First-principles data

When tetragonal Ti$_4$N$_5$ (P$\bar{4}$m2, no. 115) is calculated with DFT-r2SCAN, the unit cell volume is 392.8 Å³ and the number of formula units Z is 4.

We ran DFT-r2SCAN on Sc2Ir (Pnma) and found that its unit cell volume is 239.3 Å³ and its number of atoms in the cell is 12.

We ran revPBE on rhombohedral HfTaC$_2$ (R$\bar{3}$m, no. 166) and found that its unit cell volume (hexagonal axes, Z = 3) is 143.3 Å³.

When orthorhombic Hg$_5$S$_2$Se$_3$ (Imm2, no. 44) is calculated with SOGGA, the unit cell volume is 543.7 Å³ and the number of atoms in the cell is 20.

When tetragonal Co$_8$Cu (I4/mmm, no. 139) is calculated with DFT-HSE06 (remark: doubtful: it relaxed to a cell whose proportions differ from the given one's by over 8%), the unit cell volume (Z = 2) is 214.4 Å³ and the volume per atom is 11.91 Å³.

When rhombohedral V$_3$Ta$_4$ (R$\bar{3}$, no. 148) is calculated with PET-OMAD-S (machine-learned potential), the unit cell volume (hexagonal axes, Z = 6) is 658.9 Å³ and the volume per atom is 15.69 Å³.

When trigonal Au$_4$Ag$_5$Sn$_3$ (P3m1, no. 156) is calculated with DFT-PBEsol, the unit cell volume (Z = 1) is 222.3 Å³ and the volume per atom is 18.52 Å³.

When Y3InN2 (P63/mmc) is calculated with DFT-HSE06, the unit cell volume is 226.2 Å³ and the number of formula units Z is 2.

We ran DFT-HSE06 on trigonal RbKPb$_2$Bi$_2$ (P3m1, no. 156) and found that its unit cell volume is 249.9 Å³ and its number of formula units Z is 1.

We ran MACE-MPA-0 (machine-learned potential) on monoclinic CoMnS$_3$ (P2$_1$/m, no. 11) and found that its unit cell volume is 159.9 Å³ and its number of atoms in the cell is 10.

When CdZnO2 (P3m1) is calculated with AM05, the unit cell volume is 56.07 Å³, the number of atoms in the cell is 4 and the volume per atom is 14.02 Å³.

When Sr3GaO (Pm-3m) is calculated with TM, the unit cell volume (5 atoms) is 133.0 Å³.